Simulation summary

NdTiSbO6 (P-1), gap: HSE06, wavelength: 589, thickness: 500 by r²SCAN with independent particles and HSE06's gap, at long wavelengths -> static refractive index in the independent-particle approximation 2.00, long-wavelength birefringence in the independent-particle approximation 0.087